Calculated properties

Q: What does r2SCAN+rVV10 give for rhombohedral Bi2Se3 (space group R-3m)?
A: The energy above hull is 0.0 meV/atom, the cohesive energy is 3.08 eV/atom, the density is 7.48 g/cm³ and the formation energy with spin-orbit coupling is -0.335 eV/atom.
In the lab, Bi2Se3 (R-3m) shows a cohesive energy of 2.62 eV per atom (heats of formation), a density of 7.51 g/cm³ (tetradymite) and a formation enthalpy of -145.5 kJ/mol (298.15 K, selected average of experimental determinations).

Q: What does r²SCAN give for NbVIr2Ge2 (space group Pm)?
A: The shear modulus is 78.2 GPa, the Young's modulus is 208 GPa, the Poisson ratio is 0.33, the density is 10.9 g/cm³, the hydrostatic bulk modulus is 204 GPa and the universal anisotropy index is 0.30.

Q: What does HSE06+SOC give for p-type conduction in SrTiSi₂O₇ (space group Cmcm)?
A: The highest power factor over relaxation time (300 K) is 15 ×10¹⁰ W/(m K² s), the highest power factor over relaxation time (600 K) is 26 ×10¹⁰ W/(m K² s) and the highest power factor over relaxation time (900 K) is 30 ×10¹⁰ W/(m K² s).

Task: estimate the HSE result for a neutral titanium-on-tantalum antisite defect (site 2 of 4) in Ta₅Ti₃C₈ (space group C222) (simulation box of 32 atoms).
Answer: density of states within about 0.4 eV of the Fermi level 0.237 states/eV per atom

Task: estimate the r²SCAN result for MgCo₃B₂ (space group P6/mmm).
Answer: states at the Fermi level 0.26 per eV per atom

Task: estimate the r2SCAN+rVV10 result for C₄H₁₂N₂S₂Zn (space group C2/c).
Answer: mean phonon frequency (N) 654 cm-1, mean phonon frequency (H) 1707 cm-1, mean phonon frequency (Zn) 161 cm-1, mean phonon frequency (C) 776 cm-1 and mean phonon frequency (S) 241 cm-1

Q: What does PET-OMat-S (machine-learned potential) give for a neutral arsenic vacancy (site 1 of 5) in Ga₆As₅Sb (space group P3m1) (36 atoms per supercell, pure elements as reference)?
A: The formation energy is 2.31 eV.

Task: estimate the SevenNet-l3i5 (machine-learned potential) result for AlGa₃GeO₈ (space group Cm).
Answer: bulk modulus 153 GPa

Task: estimate the LDA+U result for KBiHf₂O₆ (space group R3).
Answer: electron effective mass 0.50 electron masses

Task: estimate the r²SCAN result for YAgAs2 (space group P4/nmm).
Answer: plasma frequency 5.04 eV, rms Fermi velocity 10.5 ×10⁵ m/s, resistivity times mean free path 22.9 ×10⁻¹⁶ Ω m², lowest plasma frequency 1.11 eV, highest plasma frequency 6.12 eV and resistivity times mean free path along best axis 15.7 ×10⁻¹⁶ Ω m²

Task: estimate the r²SCAN result for Tl₂PbCr₂O₈ (space group R3̄m).
Answer: electron mass (in the ab plane) 1.3 m_e and electron mass (along c) 11 m_e

Task: estimate the r2SCAN+rVV10 result for BiGaO₃(010) covered by Ta₂O₅(100).
Answer: work of separation 0.37 J/m², shortest distance across 2.80 Å and interface dipole 0.16 eV

Q: What does r²SCAN give for a (100)-oriented surface of Zr₃S (space group Cmcm) (top layer Zr₃S, then Zr₃S)?
A: The tensile surface stress averaged over directions is 2.3 N/m.

Task: estimate the r²SCAN result for BaNb₂As₂ (space group I4/mmm).
Answer: resistivity times mean free path along worst axis 47.0 ×10⁻¹⁶ Ω m²

Task: estimate the r²SCAN result for Hf₂AuB₂ (space group Cmmm).
Answer: reflectance (450 nm) 35 %, reflectance (550 nm) 36 %, reflectance (633 nm) 44 % and reflectance (650 nm) 46 %

Q: What does HSE06+BSE give for double perovskite Ba₂ScSbO₆?
A: The refractive index at 589 nm with excitons is 2.143.

Q: What does r2SCAN+rVV10 give for MnNH (space group P4/nmm)?
A: The largest atomic moment is 3.56 μB, the magnetisation is 0.00 T and the lead of parallel spins over the best other order is -666 meV per magnetic atom.

Q: What does r2SCAN with HSE06 band edges give for an arsenic vacancy in RhSbAs (space group P2₁/c) (under the most favorable growth conditions for the defect)?
A: The formation energy with Fermi level at valence band top (charge 0) is 2.24 eV and the formation energy with Fermi level at valence band top (charge -1) is 2.25 eV.

Q: What does r2SCAN+U+rVV10 give for Cs₂MnI₄ (space group P2₁/m)?
A: The hole mass (along b) is 0.55 m_e, the hole mass (at 9° from a) is 8.5 m_e and the hole mass (at 9° from the normal to the ab plane) is 18 m_e.

Task: estimate the r2SCAN+rVV10 with HSE06 band edges result for the Nb(110)/KBr(001) interface.
Answer: electron barrier 1.28 eV

Q: What does HSE give for MnV₂Se₄ (space group C2/m)?
A: The calculated band gap is 1.17 eV.

Q: What does r2SCAN+rVV10 give for Zn₃BeTe₄ (space group P2₁/m)?
A: The calculated least direct gap is 2.03 eV.

Task: estimate the HSE result for Cs₂CuBr₃Cl (space group Immm).
Answer: calculated least direct gap 1.31 eV

Task: estimate the r2SCAN+rVV10 shifted to the HSE06 gap result for C10H14N8O2 (space group P-1).
Answer: calculated onset above band gap 0.40 eV, onset of direct absorption at 10 per μm 2.66 eV, direct absorption at 589 nm 0.00 per μm and efficiency of an ideal solar cell 0.5 μm thick by direct absorption 7.8 %